Computed values

r2SCAN meta-GGA gives Hf3AlC2 MAX phase a convex hull distance ΔE_hull of 0.0 meV atom⁻¹, a cohesive energy of the solid of 7.22 eV per atom, a DOS at EF of 0.22 per eV per atom, a γ_band of 3.12 mJ/(mol K²), a density of 10.65 g/cc and a spin-orbit-corrected formation energy per atom of -0.900 eV per atom. When Hf3AlC2 (P63/mmc) is measured, the density is 10.65 g/cm³ (theoretical density from lattice parameters).